Computed values

compound & symmetry & theory & result \\
\hline
potassium copper phosphide K3Cu3P2 & No. 166 & PBE & unit cell volume (hexagonal axes, 24 atoms) 575.0 Å³ \\
C16H10Br2F4N2 & No. 2 & r2SCAN+rVV10 & volume of the conventional unit cell 775.2 Å³; number of formula units Z 2 \\
Ti-Ni-Ag-Al compound TiNiAgAl & No. 216 & r2SCAN & unit-cell volume (Z = 4) 229.3 Å³ \\
strontium cobalt germanide SrCoGe3 & No. 65 & r2SCAN & conventional cell volume (Z = 4) 396.0 Å³; volume per atom 19.80 Å³ \\
CuSbF6 & Fm-3m & r2SCAN & cell volume V (Z = 4) 524.8 Å³ \\
BaPbC4N4S4 & C2 & r2SCAN+SOC & unit cell volume 571.1 Å³; number of atoms in the cell 28 \\
Co-Ru-Pt-Ni compound Co3RuPtNi3 & No. 69 & PBEsol & conventional cell volume (64 atoms) 731.6 Å³ \\
Cu2ZnPbS4 & Pmn21 & r2SCAN & unit-cell volume 330.4 Å³; number of formula units Z 2 \\